First-principles data

| compound | space group | method | remark | result |
|---|---|---|---|---|
| rhombohedral SnPbS2 | R-3m | MACE-MPA-0 (machine-learned potential) | - | conventional cell volume (hexagonal axes) 314.1 Å³; number of atoms in the cell 12; volume per atom 26.18 Å³ |
| vacancy-ordered double perovskite Cs2WCl6 | Fm-3m | PET-OMAD-S (machine-learned potential) | - | conventional cell volume 1036 Å³; number of atoms in the cell 36 |
| monoclinic Ga3InAsSb3 | Cm | r2SCAN | - | conventional cell volume 374.6 Å³; number of formula units Z 2 |
| wurtzite InP | - | PBE+D3 | - | conventional cell volume (Z = 2) 104.4 Å³ |
| orthorhombic Pt4KP2 | Cmmm | r2SCAN | - | conventional cell volume (Z = 2) 268.2 Å³; volume per atom 19.16 Å³ |
| triclinic AlAgP2Se5S | P1 | r²SCAN+D3(BJ)-ATM+SOC | - | conventional cell volume 231.5 Å³; number of formula units Z 1; volume per atom 23.15 Å³ |
| monoclinic NbYSr2O6 | C2/m | r2SCAN | - | conventional cell volume (20 atoms) 282.8 Å³ |
| tetragonal Pd2BaP2 | P4/mmm | LDA | - | conventional cell volume 96.81 Å³; number of formula units Z 1 |
| cubic CdPdMg2 | Fm-3m | r2SCAN | - | conventional cell volume (Z = 4) 285.3 Å³ |
| trigonal MoNbN2 | P3m1 | PBE | - | conventional cell volume 83.98 Å³; number of formula units Z 2 |
| hexagonal InV4MgN2 | P-6m2 | PBEsol | - | conventional cell volume 101.7 Å³; number of atoms in the cell 8 |
| tetragonal CdTl2SiSe4 | I-42m | HSEsol | - | conventional cell volume (Z = 2) 419.4 Å³; volume per atom 26.21 Å³ |
| monoclinic InGa2NSb2 | Cm | r2SCAN | - | conventional cell volume 281.8 Å³; number of formula units Z 2 |
| TlCl | Fm-3m | PBE | - | conventional cell volume 277.0 Å³; number of formula units Z 4 |
| orthorhombic Zn2HgSeTe2 | Imm2 | Stillinger-Weber (force field) | - | conventional cell volume 337.7 Å³; number of formula units Z 2 |
| monoclinic VTiO4 | Cm | MACE-MPA-0 (machine-learned potential) | - | conventional cell volume (Z = 4) 292.7 Å³ |
| avogadrite (KBF4) | - | r²SCAN+rVV10 | - | conventional cell volume (24 atoms) 310.2 Å³ |
| orthorhombic In2IrLa | Cmcm | PBEsol | - | conventional cell volume (16 atoms) 362.4 Å³ |
| rhombohedral Tl3SbS3 | R3m | r²SCAN+rVV10 | - | conventional cell volume (hexagonal axes, 21 atoms) 580.6 Å³; volume per atom 27.65 Å³ |
| monoclinic Ga5InAl2As8 | Cm | MACE-MPA-0 (machine-learned potential) | - | conventional cell volume 776.8 Å³; number of formula units Z 2 |
| orthorhombic MgBa2S3 | Immm | MACE-MPA-0 (machine-learned potential) | - | conventional cell volume 341.4 Å³; number of atoms in the cell 12 |
| orthorhombic Li2NiMnP2O8 | Pmc21 | r²SCAN+U | - | conventional cell volume (Z = 2) 287.8 Å³; volume per atom 10.28 Å³ |
| cubic InCu4Zr | F-43m | r2SCAN | - | conventional cell volume (Z = 4) 349.2 Å³; volume per atom 14.55 Å³ |
| trigonal AlAuTe2 | P-3m1 | LDA | - | conventional cell volume (Z = 1) 93.03 Å³; volume per atom 23.26 Å³ |
| hexagonal Sn5Cr6NbGe | P-6m2 | PBEsol | - | conventional cell volume (13 atoms) 206.2 Å³ |
| trigonal Al3P2As | P3m1 | PBEsol | - | conventional cell volume 127.5 Å³; number of atoms in the cell 6 |
| V3As2Se3 | P-62m | PET-OMat-S (machine-learned potential) | not the ground state | conventional cell volume (Z = 1) 142.3 Å³ |
| RhPb2 | I4/mcm | PBEsol | - | conventional cell volume 259.3 Å³; number of formula units Z 4 |
| rhombohedral Ga2MgSe4 | R-3m | r²SCAN+D3(BJ) | - | conventional cell volume (hexagonal axes, Z = 3) 502.9 Å³ |
| Ag6Cu | C2/m | r2SCAN | - | conventional cell volume 231.5 Å³; number of atoms in the cell 14; volume per atom 16.53 Å³ |
| rhombohedral Mo2AlRbO8 | R-3 | r2SCAN | - | conventional cell volume (hexagonal axes) 580.0 Å³; number of atoms in the cell 36 |
| orthorhombic In2Ho | Cmmm | r2SCAN | - | conventional cell volume 297.8 Å³; number of atoms in the cell 12 |